{"formula": "Am9O16", "sg": "#2", "xc": "r²SCAN", "net spin moment [μ_B/atom]": 1.96}
{"formula": "SnHgSe", "sg": "#67", "xc": "r2SCAN+rVV10", "calculated density [g/cm³]": 8.30}
{"formula": "Fm-3m TaN(100) on I4/mmm Sr3Ti2O7(001)", "xc": "r2SCAN+rVV10", "remark": "this method failed a lab check: work of separation", "work of separation [J/m2]": 0.992}
{"formula": "chalcopyrite CdSnP2", "sg": "I-42d", "xc": "r²SCAN", "shear modulus [GPa]": 32, "tensile modulus [GPa]": 81}
{"formula": "PdRuNi2", "sg": "#123", "xc": "r²SCAN", "g(E_F) [per eV per atom]": 0.83}
{"formula": "AuAl2S3I", "sg": "Cm", "xc": "RS-DDH", "theoretical lowest direct bandgap [eV]": 2.731}
{"formula": "Cu2PdTe6", "sg": "P-31m", "case": "neutral Te vacancy", "xc": "r2SCAN+rVV10", "change in total cell magnetization due to one vacancy [μB]": 0.00}
{"formula": "CsAgSnCl6", "sg": "P312", "case": "(11-20) surface, 6.8 Å film", "xc": "GGA-PBEsol", "surface energy σ [J/m2]": 0.17}